zinc metastannate [C2/m] by SevenNet-0 (machine-learned potential) → conventional cell volume 254.9 Å³, number of formula units Z 4